Simulation summary

[r²SCAN] Mg2AsN3 [Cmc21]: mass per unit volume = 3.83 g cm⁻³, formation energy with respect to competing phases = -139 meV atom⁻¹, energy of cohesion = 4.10 eV/atom
[r2SCAN+rVV10 with HSE06 band edges] Fm-3m Ba2MgWO6(100)/Pnma BaH2(100) interface: valence-band offset (film minus the substrate) = -1.81 eV, conduction-band offset (film minus the substrate) = -1.40 eV
[r2SCAN with HSE06 band edges] Na2HfSi2O7 [P-1], hafnium-on-silicon antisite defect (Hf_Si), site 2i at 0.19 0.56 0.66: trap depth Ec − Et (+/0) = 5.25 eV, trap level Et − Ev (0/-) = 6.26 eV, trap level Et − Ev (-/2-) = 6.46 eV
[r²SCAN] quadruple perovskite CaCu3Ru4O12: Ru-site field-gradient asymmetry parameter = 0.00, unsigned quadrupole coupling constant (QCC) of Ru = 6.68 MHz, highest pure quadrupole resonance frequency of ruthenium = 2.00 MHz, principal component of the electric field gradient at the oxygen site = -8.64 ×10²¹ V/m², O-site field-gradient asymmetry parameter = 0.32, unsigned quadrupole coupling constant (QCC) of O = 5.35 MHz
[PBEsol] Ni3Sn [P63/mmc]: heat of formation = -0.24 eV/atom; vs experiment: formation enthalpy = -93.8 kJ/mol (LT, 298 K)
[MACE-MPA-0 (machine-learned potential)] Ag2HfSe3 [Imm2]: min. optical phonon freq. at Γ (imag. as negative) = 27.63 1/cm
[HSE06] Ca2Zn2SeTe3 [Cm]: electron effective mass m* = 0.25 m_e
[r²SCAN] SnRuS [P21/c]: DOS at the Fermi level = 0.42 per eV per atom